Computed values

| Compound | Space group | Method | N(EF) [per eV per atom] |
|---|---|---|---|
| ScNi2P2 | I4/mmm | DFT (r2SCAN) | 0.27 |
| orthorhombic B6RuTm2 | Pbam | DFT (r2SCAN) | 0.085 |
| A15 Ti3Hg | Pm-3n | DFT (r2SCAN) | 0.83 |
| cubic CoInPdSc | F-43m | DFT (r2SCAN) | 0.33 |
| orthorhombic CuGa3V12 | Pmmm | DFT (r2SCAN) | 0.98 |
| monoclinic Ba6Ga3O | P21 | DFT (r2SCAN) | 0.30 |
| monoclinic Au2Ba8Mg | C2/m | DFT (r2SCAN) | 1.02 |
| Mg2PtGa8 | P4/mmm | DFT (r2SCAN) | 0.34 |
| Y4Pt3Ag | R-3m | DFT (r2SCAN) | 0.58 |
| Ba3PdPt | C2/m | DFT (r2SCAN) | 0.48 |
| tetragonal In2Pt9Sn | P4/mmm | DFT (r2SCAN) | 0.65 |
| orthorhombic LaPS | Pnma | DFT (r2SCAN) | 0.005 |